| formula | symmetry | theory | remark | result |
|---|---|---|---|---|
| BaSrPb2O6 | Pmc21 | r2SCAN | - | total magnetic moment per formula unit 0.00 μB |
| WCr2O6 | P312, #149 | r²SCAN+U | - | total spin moment 6.00 μB per formula unit |
| pyrochlore Ti2Dy2O7 | - | r2SCAN | 4f moments left out | total spin moment per formula unit 0.00 μB |
| GaNiMn2 | Pmma, #51 | r²SCAN+rVV10 | - | total magnetic moment per formula unit 0.00 μB |
| ULi2Se3 | C2/m, #12 | HSE12 | - | magnetic moment per formula unit 2.00 μB |
| calcite-type VBO3 | - | HSE06 | - | net magnetic moment 2.0 μB/formula unit |
| LaEuPo2 | P4/mmm | PBEsol | another spin order may be lower | net moment 7.01 μB/formula unit |
| W3FeS4 | P-1 | HSE12s | another spin order may be lower | total spin moment 4.0 μB per formula unit |
| TiNiO3 | R32, #155 | r2SCAN | not the ground state | net moment 2.0 μB/formula unit |
| TaAlPt2O8 | Immm, #71 | r2SCAN | - | magnetic moment per formula unit 0.00 μB |
| ScOsGa2 | P4/mmm | r2SCAN | - | total spin moment 0.58 μB/formula unit |
| Sn2FeMn2 | C2/m, #12 | r2SCAN | - | total spin moment per formula unit 9.56 μB |
| Li2ZnO2 | P222 | r2SCAN | - | total magnetic moment 0.00 μB/formula unit |
| In2MgSe2S2 | R-3m, #166 | r²SCAN+rVV10 | - | net moment 0.00 μB/formula unit |
| AlRuCo3Ti3 | C2221, #20 | r2SCAN | another spin order may be lower | magnetic moment 2.00 μB per formula unit |
| AgFeSr2O6 | R-3, #148 | HSE06 | another spin order may be lower | magnetic moment 4.17 μB per formula unit |